Calculated properties

When orthorhombic ReLaC2 [Cmcm, #63] is calculated with r2SCAN, the total magnetic moment is 0.00 μB/formula unit. When monoclinic WTa3Se8 [Cm, #8] is calculated with r²SCAN+rVV10 (remark: the magnetic order is undecided), the magnetic moment is 0.91 μB/formula unit. We ran r²SCAN+rVV10 on monoclinic PaY2Rb3S6 [C2/m, #12] and found that its magnetic moment per formula unit is 0.00 μB. When rhombohedral Sc5SbSe4 [R-3m, #166] is calculated with r2SCAN, the magnetic moment is 0.00 μB/formula unit. We ran PBEsol on orthorhombic VNF [Cmmm, #65] (remark: not the ground state) and found that its magnetic moment per formula unit is 0.99 μB. When tetragonal ZnTi2ZrC [P4/mmm, #123] is calculated with r2SCAN, the total spin moment per formula unit is 0.00 μB. When tetragonal Pt2MnCr [P4/mmm, #123] is calculated with r2SCAN, the net moment is 0.74 μB/formula unit. When monoclinic IrLa4Te3 [P2/c, #13] is calculated with r²SCAN+rVV10, the magnetic moment is 0.89 μB/formula unit. When tetragonal Ag4TeS5 [I4/m, #87] is calculated with r²SCAN+rVV10, the magnetic moment per formula unit is 0.00 μB. We ran revTPSS on monoclinic Zr4BaN6 [P2/c, #13] and found that its total magnetic moment is 0.00 μB per formula unit. We ran r²SCAN+U on trigonal PuCoSrO6 [P-31c, #163] and found that its total magnetic moment is 1.00 μB per formula unit. When rhombohedral NiAlO3 [R3c, #161] is calculated with PBEsol+SOC (remark: another spin order may be lower), the magnetic moment per formula unit is 1.00 μB.